| compound | symmetry | case | measured | theory | remark | result |
|---|---|---|---|---|---|---|
| MgMnO(AsO$_4$) | P2$_1$2$_1$2$_1$ | - | - | r²SCAN+U | - | absolute difference between majority- and minority-spin VBM energies 1.25 eV; E$_{CBM}$(opposite spin) − E$_{CBM}$ 1.55 eV |
| LaAlO3 | - | Cl migration by the interstitial mechanism, rhombohedral, charge +1 | - | HSE | this method missed its lab check | migration barrier in all three dimensions 2.01 eV |
| InScO$_3$ | R3c | - | - | DFT-LDA | - | theoretical energy band gap 2.83 eV |
| FeRh$_2$Zn | Fm$\bar{3}$m | - | - | r²SCAN with spin–orbit coupling | - | Fe orbital moment for magnetization along the a axis 0.050 Bohr magnetons; Rh orbital moment for magnetization along the a axis 0.022 Bohr magnetons |
| Ba$_2$CoSi$_2$O$_7$ | C2/c | double counting: following, bands: pbesol, kelvin: 300 | - | PBEsol+DMFT at 300 K | - | DMFT magnetic-ion character of the band-edge states (lesser of the two edge values, 0 if there is no gap or a broad band defines it) 78 % |
| RbGdS2 | R-3m | - | - | r²SCAN+rVV10 | - | constant-volume specific heat capacity at 298 K 0.307 J g⁻¹ K⁻¹ |
| AlGeP | P3m1 | N atom occupying a P lattice site (N$_\text{P}$), 1b site at fractional coordinates 1/3, 2/3, 0.08, optimal growth conditions for forming this defect | - | r²SCAN with HSE06 band edges | - | formation energy with the Fermi level at midgap 2.05 eV |
| SrPd$_4$Ga$_2$Al | R$\bar{3}$m | - | - | r²SCAN | - | hyperbolic spectral bandwidth Δ(ħω) 0.00 eV; interband ε$_2$ averaged over 800–2500 nm 22 |
| hexagonal WSi2 | P6222 | - | WSi2 (hexagonal, P6222): band gap 0.4 eV (film, from temperature dependence of resistivity, resistivity versus temperature) | HSE | - | theoretical energy band gap 0.42 eV |
| LaRu$_2$Sb$_2$ | P4/nmm | - | - | r²SCAN | - | bulk modulus 133 GPa |
| Cu$_2$SiSeS$_2$ | Imm2 | conduction electrons | - | HSE06 with spin–orbit coupling | - | Seebeck coefficient at 900 K and a carrier concentration of 1e+18 cm⁻³ -643 μV/K; Seebeck coefficient at 900 K and a carrier concentration of 1e+19 cm⁻³ -449 μV/K; Seebeck coefficient at 900 K and a carrier concentration of 1e+20 cm⁻³ -255 μV/K; Seebeck coefficient at 900 K and a carrier concentration of 1e+21 cm⁻³ -86 μV/K |
| Tl3Mn2CrTe6 | C2/m | - | - | r²SCAN+rVV10 | - | volume per atom 28.2 A^3/atom |
| L12 Pd$_3$Cu | - | - | - | r²SCAN | - | ΔH$_f$ -0.06 eV atom⁻¹ |
| MoAl4 | Cm | - | - | r²SCAN | - | shear elastic modulus 81 GPa; E-modulus 198 GPa |
| CdZn$_2$S$_3$ | I$\bar{4}$m2 | biaxially strained by +2.25% in the (001) plane | - | SCAN | - | electron band mass 0.17 m_e |
| Sc$_3$Pb | I4/mmm | - | - | the RPA on formation and cohesion (on r²SCAN's orbitals) | - | RPA atomization energy per atom 4.02 eV atom⁻¹; formation energy from exact exchange plus RPA correlation (EXX+RPA) -0.314 eV atom⁻¹ |